{"formula": "MnSeF", "sg": "P3m1", "xc": "rVV10", "unit-cell volume [Å³]": 53.51, "number of formula units Z": 1}
{"formula": "triclinic Li3B13N14", "sg": "P1, triclinic", "xc": "r2SCANh", "unit-cell volume [Å³]": 561.6, "number of atoms in the cell": 60}
{"formula": "cubic ordered InSb0.25P0.75", "sg": "P-43m, cubic", "xc": "r2SCAN meta-GGA", "unit-cell volume (8 atoms) [Å³]": 223.5}
{"formula": "tetragonal BaMg2Au2", "sg": "I4/mmm, tetragonal", "xc": "GGA-PBEsol", "unit-cell volume [Å³]": 244.7, "number of atoms in the cell": 10}
{"formula": "tetragonal Mn2CuGe", "sg": "P4/mmm, tetragonal", "xc": "r2SCAN meta-GGA", "unit-cell volume (Z = 1) [Å³]": 54.80}
{"formula": "Y5FeAg4", "sg": "P4/mmm", "xc": "MACE-MPA-0 (machine-learned potential)", "unit-cell volume (Z = 1) [Å³]": 235.3}
{"formula": "trigonal SrOsFeS6", "sg": "P-31m, trigonal", "xc": "GGA-PBEsol", "unit-cell volume (Z = 2) [Å³]": 340.0}
{"formula": "rhombohedral CsOsF6 (cesium hexafluoroosmate(V))", "sg": "R-3, rhombohedral", "xc": "r2SCANh", "unit-cell volume (hexagonal axes) [Å³]": 427.3, "number of atoms in the cell": 24, "volume per atom [Å³]": 17.80}